Computed values

Ni6CuSb [P-6m2]; r2SCAN; nearest neighbours (Ni–Ni): 2.44 Å; nearest neighbours (Ni–Cu): 2.53 Å; nearest neighbours (Ni–Sb): 2.56 Å
Hf4Rh12P [#229]; r2SCAN; electrons per atom (filled shells, Hf 5d): 2.8; band centre from the Fermi level (filled shells, Hf 5d): -2.93 eV; electrons per atom (filled shells, Rh 4d): 8.2; band centre from the Fermi level (filled shells, Rh 4d): -2.83 eV; electrons per atom (filled shells, P 3p): 3.1; band centre from the Fermi level (filled shells, P 3p): -6.47 eV